Calculated properties

Q: What does r2SCAN+rVV10 give for SnHgAg₂S₄ (space group Pmn2₁, No. 31)?
A: The main component Vzz of the EFG tensor at Ag is 3.43 ×10²¹ V/m², the EFG asymmetry parameter η at the Ag site is 0.93, the main component Vzz of the EFG tensor at Sn is 1.36 ×10²¹ V/m² and the EFG asymmetry parameter η at the Sn site is 0.51.

Task: estimate the HISS result for AuLa₂LiO₂Te₂ (space group P4̄m2, No. 115) (-0.75% biaxial strain in the (001) plane).
Answer: V/N 22 A^3/atom

Task: estimate the optB86b-vdW result for GaTa₂ (space group I4/mmm, No. 139).
Answer: V/N 17 A^3/atom

Task: estimate the r²SCAN result for MnYSi (space group P4/nmm, No. 129).
Answer: bulk modulus B0 86 GPa

Q: What does r²SCAN give for Na₂Ta₂P₆O₂₁ (space group P6₃/m, No. 176)?
A: The Frohlich constant for electrons is 4.40, the conduction-band polaron binding energy is 385 meV, the electron effective mass including polaronic renormalisation is 5.9 mₑ and the effective LO phonon energy ħω_LO is 82 meV.

Task: estimate the B3PW91 result for TiAu₂K₂Se₄ (space group C222, No. 21).
Answer: calculated band gap 2.0 eV

Q: What does r2SCAN+rVV10 give for YbRbI₃ (space group Pnma, No. 62)?
A: The energy above the convex hull is 0.0 meV/atom, the cohesive energy is 3.24 eV atom⁻¹, the mass per unit volume is 5.27 g/cm3 and the SOC-corrected formation energy is -1.714 eV atom⁻¹.

Q: What does r²SCAN give for Mg6HfZr2In3 (space group C2/m)?
A: The heat of formation is -0.2 eV atom⁻¹.

Q: What does r2SCAN+rVV10 with HSE06 band edges give for a terbium-for-silver substitution in SnAg₂TeS₂ (space group Imm2, No. 44) (in the growth that favours it most) (remark: further charges may be stable)?
A: The defect formation energy ΔHD,q (q = +2, EF = EV) is 0.71 eV.

Q: What does r²SCAN give for ordered LaMg₀.₅Zn₁.₅Pt₂ (space group P4̄m2, No. 115)?
A: The width of the hyperbolic frequency range is 0.00 eV and the mean imaginary dielectric constant ε₂ due to interband transitions at wavelengths of 800 to 2500 nm is 42.

Task: estimate the r²SCAN result for Al₃IrCa₃Ge₂ (space group P6̄2m, No. 189).
Answer: electronic density of states N(EF) with SO coupling 0.66 per eV per atom

Q: What does r2SCAN+rVV10 give for PuPbRb₂Te₄ (space group P2/m, No. 10)?
A: The first-neighbor distance r(Pu–Te) is 3.04 Å, the first-neighbor distance r(Pb–Te) is 3.24 Å and the first-neighbor distance r(Rb–Te) is 3.58 Å.

Task: estimate the r2SCAN with HSE06 band edges result for an oxygen-site vacancy in double perovskite SmSr₂SbO₆ (site 4e at 0.18 0.03 0.27, in the growth that favours it most) (remark: further charges may be stable).
Answer: defect formation enthalpy with the Fermi energy at midgap 1.73 eV

Q: What does AMSET without the carriers' screening of phonons (r2SCAN's bands fitted to HSE06's, with spin-orbit coupling) give for defect chalcopyrite CdGa2S4 (space group I-4)?
A: The relative contribution of polar optical phonons to electron scattering in the pure crystal at 900 K is 95 %, the n-type power factor anisotropy at 900 K (AMSET, best-axis peak over worst-axis value at the same doping) is 1.2, the AMSET power factor at 900 K and optimal electron doping along the most favourable axis is 4.1 μW/(cm K²), the n-type electrical conductivity from AMSET at a carrier density of 10¹⁹ cm⁻³ and T = 900 K is 43 S/cm and the AMSET-calculated mobility at 900 K for an electron concentration of 10¹⁹ cm⁻³ is 27 cm² V⁻¹ s⁻¹.

Task: estimate the r2SCAN+rVV10 result for BiCeTl₂Se₄ (space group P2/m, No. 10).
Answer: electron effective mass mn* (density of states) 0.22 mₑ, effective conduction band density of states (300 K) 2.5e+18 cm^-3, separation between the lowest conduction band and the next one of the same spin 0.19 eV, separation between the spin-up and spin-down conduction band minima 0.08 eV, hole DOS mass mdh 15 mₑ and effective density of states for holes at T = 300 K 1.5e+21 cm^-3

Task: estimate the r2SCAN+rVV10 result for C₁₄H₂₀N₆NiS₄ (space group P1̄, No. 2).
Answer: elastic constant C24 1.6 GPa, elastic constant C25 -0.1 GPa, elastic constant C26 3.2 GPa, elastic constant C34 5.6 GPa, elastic constant C35 -0.3 GPa and elastic constant C36 2.1 GPa